DFT results

Compound; Space group; Method; Cell volume V (Z = 4) [Å³]; Volume per atom [Å³]
MgH2; Pa-3; PBE; 111.7; 9.310